crystal, symmetry, method, remark, result
Mg3Cr4(PO4)6, P-1, r2SCAN+U, -, elastic constant C24 13.0 GPa; elastic constant C25 -7.8 GPa; elastic constant C26 -4.9 GPa; elastic constant C34 -2.1 GPa; elastic constant C35 -7.0 GPa; elastic constant C36 -3.5 GPa
BiZrO₄, P1̄, DFT-r2SCAN, -, elastic constant C44 32.4 GPa; elastic constant C55 62.2 GPa; elastic constant C66 55.1 GPa; elastic constant C14 38.2 GPa; elastic constant C15 2.6 GPa; elastic constant C16 0.7 GPa
C₂₀H₃₆Sn₂, P1̄, r2SCAN+rVV10, -, elastic constant C44 5.9 GPa; elastic constant C55 8.4 GPa; elastic constant C66 6.8 GPa; elastic constant C14 -0.1 GPa; elastic constant C15 2.6 GPa; elastic constant C16 -4.8 GPa
YAg, Cmcm, DFT-r2SCAN, elastically unstable, elastic constant C11 74.3 GPa; elastic constant C12 58.4 GPa; elastic constant C13 51.8 GPa; elastic constant C22 98.0 GPa; elastic constant C23 61.6 GPa; elastic constant C33 102 GPa
NbW₅, Cmmm, DFT-r2SCAN, -, elastic constant C44 125 GPa; elastic constant C55 162 GPa; elastic constant C66 125 GPa
LaAuO3, Pbcm, DFT-r2SCAN, -, elastic constant C44 61.3 GPa; elastic constant C55 41.1 GPa; elastic constant C66 46.9 GPa
C₁₂H₁₂CoN₁₀O₁₀S₂, P1̄, r2SCAN+rVV10, -, elastic constant C11 17.8 GPa; elastic constant C12 18.4 GPa; elastic constant C13 12.8 GPa; elastic constant C22 42.3 GPa; elastic constant C23 13.9 GPa; elastic constant C33 30.2 GPa
Cu₂Fe₅(PO₄)₆, P1̄, r2SCAN+U, -, elastic constant C45 1.4 GPa; elastic constant C46 -3.8 GPa; elastic constant C56 1.5 GPa